Computed values

1. BaIn$_2$P$_2$ (R$\bar{3}$m): PET-OMAD-S (machine-learned potential) lowest zone-centre optic mode frequency (negative when imaginary) 56.07 cm⁻¹, average linear thermal expansion coefficient at 300 K 11.20 10⁻⁶/K, CTE perpendicular to c at 300 K 10.06 10⁻⁶/K, linear expansion coefficient α$_{∥c}$ at 300 K 13.47 10⁻⁶/K, overall Grueneisen parameter (T = 300 K) 1.177, heat capacity at 300 K under constant pressure 118.95 J/(mol K)
2. Ti$_3$N$_4$ (C2/m): DFT (PBEsol) lowest zone-centre optic mode frequency (negative when imaginary) 141.8 cm⁻¹, average linear thermal expansion coefficient at 300 K 9.139 10⁻⁶/K, overall Grueneisen parameter (T = 300 K) 2.152, heat capacity at 300 K under constant pressure 127.54 J/(mol K), S(298.15 K) 106.12 J/(mol K)
3. NbP$_2$ (C2/m): PET-OMAD-S (machine-learned potential) lowest zone-centre optic mode frequency (negative when imaginary) 158.5 cm⁻¹, average linear thermal expansion coefficient at 300 K 5.179 10⁻⁶/K, overall Grueneisen parameter (T = 300 K) 0.969, heat capacity at 300 K under constant pressure 65.34 J/(mol K), S(298.15 K) 66.63 J/(mol K)
4. 4H-SiC (P63mc), at 5 GPa: r2SCAN meta-GGA lowest zone-centre optic mode frequency (negative when imaginary) 200.6 cm⁻¹, average linear thermal expansion coefficient at 300 K 2.013 10⁻⁶/K, CTE perpendicular to c at 300 K 1.972 10⁻⁶/K, linear expansion coefficient α$_{∥c}$ at 300 K 2.096 10⁻⁶/K, overall Grueneisen parameter (T = 300 K) 0.696, heat capacity at 300 K under constant pressure 26.08 J/(mol K); vs experiment: SiC (4H, P63mc) at ambient pressure: linear thermal expansion coefficient = 4 10⁻⁶/K, linear thermal expansion coefficient = 4.2 10⁻⁶/K (in the basal plane), linear thermal expansion coefficient = 4.68 10⁻⁶/K (along c), heat capacity = 28 J/(mol K); SiC (phase not stated) at ambient pressure: Grüneisen parameter = 0.76 (300 K)
5. NbPt3 (P4/mmm): DFT (PBEsol) lowest zone-centre optic mode frequency (negative when imaginary) 82.70 cm⁻¹, average linear thermal expansion coefficient at 300 K 8.188 10⁻⁶/K, overall Grueneisen parameter (T = 300 K) 2.467, heat capacity at 300 K under constant pressure 99.84 J/(mol K), S(298.15 K) 151.84 J/(mol K)
6. CuIn3As2Se2 (P-4m2): DFT (PBEsol) lowest zone-centre optic mode frequency (negative when imaginary) 40.85 cm⁻¹, average linear thermal expansion coefficient at 300 K 6.488 10⁻⁶/K, overall Grueneisen parameter (T = 300 K) 0.750, heat capacity at 300 K under constant pressure 191.68 J/(mol K), S(298.15 K) 316.96 J/(mol K)
7. Mo$_2$RhNi (P4/mmm): PET-OMAD-S (machine-learned potential) lowest zone-centre optic mode frequency (negative when imaginary) 143.9 cm⁻¹, average linear thermal expansion coefficient at 300 K 9.043 10⁻⁶/K, overall Grueneisen parameter (T = 300 K) 2.335, heat capacity at 300 K under constant pressure 95.64 J/(mol K), S(298.15 K) 122.96 J/(mol K)
8. TaS (P$\bar{6}$m2): PET-OMAD-S (machine-learned potential) lowest zone-centre optic mode frequency (negative when imaginary) 326.6 cm⁻¹, average linear thermal expansion coefficient at 300 K 8.273 10⁻⁶/K, CTE perpendicular to c at 300 K 3.728 10⁻⁶/K, linear expansion coefficient α$_{∥c}$ at 300 K 17.36 10⁻⁶/K, overall Grueneisen parameter (T = 300 K) 1.958, heat capacity at 300 K under constant pressure 45.10 J/(mol K)